Computed values

Compound  Space group  Method  Result
tetragonal VRh6Al  P4/mmm  r²SCAN  ε_2^inter(3 eV) 17; ε_2^inter(5 eV) 5.9
Sc2Au2Ga  P4/mbm  r²SCAN  ε_2^inter(0.5 eV) 54; ε_2^inter(0.75 eV) 47; ε_2^inter(1 eV) 43; ε_2^inter(1.25 eV) 29; ε_2^inter(1.5 eV) 22; ε_2^inter(2 eV) 18
Nb12Sn3As  Pmmm  r²SCAN  ε_2^inter(0.5 eV) 85; ε_2^inter(0.75 eV) 53; ε_2^inter(1 eV) 38; ε_2^inter(1.25 eV) 39; ε_2^inter(1.5 eV) 36; ε_2^inter(2 eV) 27
Ba3Mg2Ag4  C2/m  r²SCAN  ε_2^inter(0.5 eV) 68; ε_2^inter(0.75 eV) 43; ε_2^inter(1 eV) 34; ε_2^inter(1.25 eV) 26; ε_2^inter(1.5 eV) 17; ε_2^inter(2 eV) 9.9
trigonal CaPd3Cu8  P3m1  r²SCAN  ε_2^inter(0.5 eV) 117; ε_2^inter(0.75 eV) 41; ε_2^inter(1 eV) 27; ε_2^inter(1.25 eV) 20; ε_2^inter(1.5 eV) 22; ε_2^inter(2 eV) 21
orthorhombic TiWB4  Immm  r²SCAN  ε_2^inter(0.5 eV) 66; ε_2^inter(0.75 eV) 84; ε_2^inter(1 eV) 54; ε_2^inter(1.25 eV) 35; ε_2^inter(1.5 eV) 26; ε_2^inter(2 eV) 20
hexagonal WMoRh6  P-6m2  r²SCAN  ε_2^inter(3 eV) 36; ε_2^inter(5 eV) 8.9
tetragonal SrScAu  P4/nmm  r²SCAN  ε_2^inter(3 eV) 6.3; ε_2^inter(5 eV) 5.9